{"formula": "Rh2Pt7Te8", "sg": "No. 160", "xc": "r²SCAN+rVV10", "unit-cell volume (hexagonal axes) [Å³]": 1122, "number of atoms in the cell": 51, "volume per atom [Å³]": 22.00}
{"formula": "Zr2BrCl3I4", "sg": "No. 1", "xc": "rev-vdW-DF2", "unit-cell volume [Å³]": 349.0, "number of atoms in the cell": 10}
{"formula": "CoIr2", "sg": "Immm", "xc": "r2SCAN", "unit-cell volume [Å³]": 78.96, "number of formula units Z": 2, "volume per atom [Å³]": 13.16}
{"formula": "MgGeNSb", "sg": "No. 156", "xc": "PBEsol", "unit-cell volume [Å³]": 81.88, "number of atoms in the cell": 4}
{"formula": "BaSnS3", "sg": "R-3c", "xc": "HSE06", "unit-cell volume (hexagonal axes) [Å³]": 753.5, "number of formula units Z": 6}
{"formula": "Au3SeBr", "sg": "R3m", "xc": "r²SCAN+rVV10", "unit-cell volume (hexagonal axes) [Å³]": 395.1, "number of atoms in the cell": 15}
{"formula": "Ruddlesden–Popper Ti3La2K2O10", "xc": "r2SCAN", "unit-cell volume (34 atoms) [Å³]": 447.8}
{"formula": "Rh9WCr2", "sg": "No. 164", "xc": "r2SCAN", "unit-cell volume (12 atoms) [Å³]": 165.0, "volume per atom [Å³]": 13.75}
{"formula": "UCo2", "sg": "Fd-3m", "xc": "OFR2", "remark": "doubtful", "unit-cell volume [Å³]": 315.7, "number of formula units Z": 8}
{"formula": "Mo3GaC2", "sg": "P63/mmc", "xc": "r2SCAN", "unit-cell volume [Å³]": 148.4, "number of formula units Z": 2, "volume per atom [Å³]": 12.37}
{"formula": "Al3Pd4Y", "sg": "No. 166", "xc": "r2SCAN", "unit-cell volume (hexagonal axes) [Å³]": 400.1, "number of atoms in the cell": 24}
{"formula": "Ir10ReMn", "sg": "No. 12", "xc": "optPBE-vdW", "unit-cell volume (24 atoms) [Å³]": 349.4}